r2SCAN run on Sc2O3 (P-3m1) finished: unit cell volume (5 atoms) = 55.41 Å³
r2SCAN run on TiTaNbN3 (C2/m) finished: conventional cell volume (Z = 4) = 247.9 Å³
vdW-DF2 run on hexagonal Mn4SnC2As (P-6m2, no. 187) (remark: not the ground state) finished: cell volume V (Z = 1) = 106.2 Å³, volume per atom = 13.28 Å³
MACE-MPA-0 (machine-learned potential) run on cubic Al4Sb3As (P-43m, no. 215) finished: cell volume V = 224.8 Å³, number of formula units Z = 1
r2SCAN run on tetragonal AlNbRu6 (P4/mmm, no. 123) finished: unit cell volume (Z = 1) = 113.2 Å³
PBEsol run on tetragonal CuAl3P2Te2 (P-4m2, no. 115) finished: unit cell volume (Z = 1) = 187.8 Å³, volume per atom = 23.48 Å³
r²SCAN+rVV10 run on orthorhombic KAuO2 (potassium aurate(III)) (Pmmm, no. 47) finished: cell volume = 61.52 Å³, number of formula units Z = 1
r2SCAN run on rhombohedral YCmO4 (R-3m, no. 166) finished: cell volume V (hexagonal axes, 18 atoms) = 231.7 Å³, volume per atom = 12.87 Å³
PBEsol run on rock-salt lead monotelluride finished: cell volume = 267.6 Å³, number of formula units Z = 4
PBEsol run on monoclinic ordered Ta0.75Nb0.25P (C2, no. 5) finished: unit cell volume (16 atoms) = 247.8 Å³, volume per atom = 15.48 Å³
MACE-MPA-0 (machine-learned potential) run on monoclinic RuCo6Ni (Pm, no. 6) finished: cell volume V = 91.29 Å³, number of formula units Z = 1, volume per atom = 11.41 Å³
r²SCAN+rVV10 run on triclinic Sn2GeO4 (P-1, no. 2) finished: cell volume V (Z = 2) = 212.0 Å³
SCAN+rVV10 run on cubic MnAu3 (Pm-3m, no. 221) (remark: not the ground state) finished: cell volume (Z = 1) = 66.01 Å³, volume per atom = 16.50 Å³
HSE06 run on orthorhombic lithium gallium disulfide finished: volume of the conventional unit cell = 322.2 Å³, number of formula units Z = 4
r2SCAN run on Al2TiO5 (Pnma) finished: unit-cell volume (32 atoms) = 326.1 Å³, volume per atom = 10.19 Å³
r2SCAN run on trigonal YbCd2P2 (P-3m1, no. 164) finished: volume of the conventional unit cell (Z = 1) = 109.1 Å³